Simulation summary

We ran HSE06 on Al(Hf)–Al(Hf) in monoclinic hafnia and found that its ε(0/−2) − E_v is 1.77 eV and its E_c − ε(0/−2) is 3.91 eV.
When the v(O) defect in palladium titanium oxide PdTiO4 [I41md, #109] (site multiplicity 8, Wyckoff letter b, coordinates 0, 0.3, 0.5) is calculated with HSE06 (remark: further charges may be stable), the ε(+1/0) − E_v is 1.40 eV and the E_c − ε(+1/0) is 0.76 eV.
When the v(O) defect in strontium zirconium oxide Sr2Zr7O16 [R-3, #148] (multiplicity 6, Wyckoff letter c, fractional position 0, 0, 0.43) is calculated with r²SCAN with HSE06 band edges (remark: further charges may be stable), the ε(+2/0) − E_v is 4.13 eV and the E_c − ε(+2/0) is 1.54 eV.
When the v(O) defect in lithium triniobate [Cmcm, #63] (multiplicity 4, Wyckoff letter c, fractional position 0, 0.92, 0.25) is calculated with DD-RSH-CAM (remark: further charges may be stable), the ε(+2/+1) − E_v is 4.89 eV, the E_c − ε(+2/+1) is 0.87 eV, the ε(+1/0) − E_v is 5.17 eV and the E_c − ε(+1/0) is 0.59 eV.
We ran DD-RSH-CAM on F vacancy in BaTaF7 [Pa-3] (site 24d at 0.1 0.13 0.77) and found that its ε(+1/0) − E_v is 8.90 eV, its E_c − ε(+1/0) is 2.81 eV, its ε(0/−1) − E_v is 11.40 eV and its E_c − ε(0/−1) is 0.31 eV.
When the Al(Zn) defect in Zn5Te4S [Imm2, #44] (4d site at (0, 0.41, 0.05)) is calculated with HSE06, the ε(+1/−1) − E_v is 1.80 eV and the E_c − ε(+1/−1) is 0.16 eV.
We ran HSE06 on the Cl(O) defect in magnesium metaphosphate [C2/c, #15] (8f (0.03, 0.38, 0.4)) and found that its ε(+1/−1) − E_v is 5.08 eV and its E_c − ε(+1/−1) is 2.66 eV.
When the v(S) defect in TlSbP2S6 [P21, #4] (Wyck. 2a, frac. coords. 0.09 0.7 0.23) is calculated with r²SCAN+rVV10 with HSE06 band edges, the ε(−1/−2) − E_v is 2.16 eV and the E_c − ε(−1/−2) is 0.47 eV.
When the F(O) defect in Wadsley–Roth Nb9O21(PO4) [I-4, #82] (Wyckoff site 8g, x = 0.18, y = 0.78, z = 0.02) is calculated with r²SCAN with HSE06 band edges (remark: further charges may be stable; By its imaginary polar vibration the perfect crystal would distort at 0 K, and these numbers are for the undistorted form), the ε(+1/0) − E_v is 3.69 eV and the E_c − ε(+1/0) is 0.00 eV.
We ran DD-RSH-CAM on the Sb(i) defect in kyawthuite (bismuth antimonate) [C2/c, #15] (remark: further charges may be stable) and found that its ε(+5/+3) − E_v is 2.18 eV, its E_c − ε(+5/+3) is 2.88 eV, its ε(+3/+1) − E_v is 4.00 eV and its E_c − ε(+3/+1) is 1.06 eV.
When holes trapped by the film itself in a-Sr–Ti–O (20 at.% Sr, 20 at.% Ti and 60 at.% O) (mean across sites) is calculated with r2SCAN (remark: the same calculation in HSE06 failed its lab check; a learned potential made the glass), the ε(+2/+1) − E_v is 0.67 eV, the ε(+1/0) − E_v is 0.26 eV and the ε(+2/0) − E_v is 0.47 eV.
We ran DD-RSH-CAM on C on Bi's site in Hf2RuPdBi2 [I-42d] (remark: further charges may be stable) and found that its ε(+2/+1) − E_v is 0.14 eV and its E_c − ε(+2/+1) is 0.43 eV.